First-principles data

Calculations on InCrZrS3 (Cmcm) with DFT-r2SCAN yield a S 3p orbital occupancy per atom of 4.6 and an occupied S 3p band center relative to the Fermi level of -4.34 eV.

Calculations on Sr3AgAl3Ge2 (P-62m) with DFT-r2SCAN yield a Ge 4p orbital occupancy per atom of 3.5 and an occupied Ge 4p band center relative to the Fermi level of -1.89 eV.

With r2SCAN+U, we obtain for K2Co3AcF12 (R-3) an Ac 5f orbital occupancy per atom of 0.4, an occupied Ac 5f band center relative to the Fermi level of -4.01 eV, a F 2p orbital occupancy per atom of 5.7 and an occupied F 2p band center relative to the Fermi level of -3.79 eV.

With DFT-r2SCAN, we obtain for hexagonal AlCe3FeS7 (P63, hexagonal) a S 3p orbital occupancy per atom of 4.7 and an occupied S 3p band center relative to the valence band maximum of -3.36 eV.

With DFT-r2SCAN, we obtain for Sc6CoBi2 (P-62m) a Sc 3d orbital occupancy per atom of 1.9, an occupied Sc 3d band center relative to the Fermi level of -1.48 eV, a Co 3d orbital occupancy per atom of 7.9, an occupied Co 3d band center relative to the Fermi level of -1.91 eV, a Bi 6s orbital occupancy per atom of 1.7 and an occupied Bi 6s band center relative to the Fermi level of -11.58 eV.

Calculations on ScTiCoRu (P4mm) with DFT-r2SCAN yield a Ru 4d orbital occupancy per atom of 7.5 and an occupied Ru 4d band center relative to the Fermi level of -2.56 eV.

Calculations on orthorhombic CsLiTe4Y2 (Cmcm, orthorhombic) with r2SCAN+rVV10 yield a Cs 5p orbital occupancy per atom of 6.0, an occupied Cs 5p band center relative to the valence band maximum of -7.98 eV, an Y 4d orbital occupancy per atom of 1.8, a Te 5s orbital occupancy per atom of 1.7, an occupied Te 5s band center relative to the valence band maximum of -10.25 eV and a Te 5p orbital occupancy per atom of 4.8.

Calculations on hexagonal Al9LaRh2 (P6/mmm, hexagonal) with DFT-r2SCAN yield a La 5d orbital occupancy per atom of 2.0, an occupied La 5d band center relative to the Fermi level of -2.59 eV, a La 4f orbital occupancy per atom of 0.2, an occupied La 4f band center relative to the Fermi level of -1.61 eV, a Rh 4d orbital occupancy per atom of 8.5 and an occupied Rh 4d band center relative to the Fermi level of -4.32 eV.

With DFT-r2SCAN, we obtain for orthorhombic AlLa2Mg (Imm2, orthorhombic) a La 5d orbital occupancy per atom of 2.5, an occupied La 5d band center relative to the Fermi level of -1.20 eV, a La 4f orbital occupancy per atom of 0.1, an occupied La 4f band center relative to the Fermi level of -0.74 eV, an Al 3p orbital occupancy per atom of 2.3 and an occupied Al 3p band center relative to the Fermi level of -1.52 eV.

Calculations on tetragonal La2PdZn7 (P-4m2, tetragonal) with DFT-r2SCAN yield a Zn 3d orbital occupancy per atom of 10 and an occupied Zn 3d band center relative to the Fermi level of -7.32 eV.

Calculations on monoclinic O5PPdSr (C2/c, monoclinic) with DFT-r2SCAN yield a Pd 4d orbital occupancy per atom of 8.3, an occupied Pd 4d band center relative to the Fermi level of -2.43 eV, a P 3p orbital occupancy per atom of 1.0, an occupied P 3p band center relative to the Fermi level of -5.37 eV, an O 2p orbital occupancy per atom of 5.0 and an occupied O 2p band center relative to the Fermi level of -3.27 eV.

Calculations on hexagonal Ga2La6Pd (P-62m, hexagonal) with DFT-r2SCAN yield a Ga 4s orbital occupancy per atom of 1.2, an occupied Ga 4s band center relative to the Fermi level of -5.76 eV, a Ga 4p orbital occupancy per atom of 2.1 and an occupied Ga 4p band center relative to the Fermi level of -1.20 eV.